Calculated properties

compound  space group  theory  remark  result
AuZrSb2  Amm2  r²SCAN  -  ε_2^inter(0.5 eV) 41; ε_2^inter(0.75 eV) 40; ε_2^inter(1 eV) 28; ε_2^inter(1.25 eV) 18; ε_2^inter(1.5 eV) 20; ε_2^inter(2 eV) 18
LiBaB3S6  Cc  r²SCAN  signs depend on the cell's orientation  Pockels coefficient r51 -0.61 pm/V; Pockels coefficient r13 -0.28 pm/V; Pockels coefficient r31 -0.24 pm/V; Pockels coefficient r53 0.13 pm/V